Computed values

NiGaF6 (space group R-3)
functional: r²SCAN+U
rms displacement along one axis at 298 K (Ni): 0.071 Å
rms displacement along one axis at 298 K (Ga): 0.073 Å
rms displacement along one axis at 298 K (F): 0.098 Å